DFT results

At the Boltzmann equation in r²SCAN, with Na's mass set to 85 level, NaInS2 (sodium indium sulfide) in R-3m, rhombohedral (temperature: 300, mass of: Na, mass: 85.0) shows a coherence fraction κC/(κP + κC) at 300 K from r2SCAN BTE calculations with one element's mass modified of 6.33 %, a 4-phonon to total scattering rate ratio τ_4ph⁻¹/τ_tot⁻¹ for heat-carrying modes with one element's mass rescaled (phonon BTE, r2SCAN, 300 K) of 12.4 %, a phonon MFP at 50% κL accumulation at 300 K from the r2SCAN BTE with the atomic mass of one element modified of 17.9 nm, a lattice thermal conductivity along the a axis at 300 K from the Boltzmann transport equation in r2SCAN with the atomic mass of one element changed of 2.93 W/(m·K), a b-direction κph at 300 K from the Peierls–Boltzmann equation at the r²SCAN level, with one element assigned a different atomic mass of 2.93 W/(m·K) and a κL along c at 300 K (r2SCAN BTE, mass of one atomic species changed) of 1.86 W/(m·K).
At the Boltzmann equation in r²SCAN, with Nb's mass set to 180.9 level, sulvanite NbCu3S4 in P-43m, cubic (temperature: 300, mass of: Nb, mass: 180.9) shows a coherence fraction κC/(κP + κC) at 300 K from r2SCAN BTE calculations with one element's mass modified of 1.95 %, a 4-phonon to total scattering rate ratio τ_4ph⁻¹/τ_tot⁻¹ for heat-carrying modes with one element's mass rescaled (phonon BTE, r2SCAN, 300 K) of 11.3 %, a phonon MFP at 50% κL accumulation at 300 K from the r2SCAN BTE with the atomic mass of one element modified of 61.8 nm, a lattice thermal conductivity along the a axis at 300 K from the Boltzmann transport equation in r2SCAN with the atomic mass of one element changed of 4.92 W/(m·K), a b-direction κph at 300 K from the Peierls–Boltzmann equation at the r²SCAN level, with one element assigned a different atomic mass of 4.92 W/(m·K) and a κL along c at 300 K (r2SCAN BTE, mass of one atomic species changed) of 4.92 W/(m·K).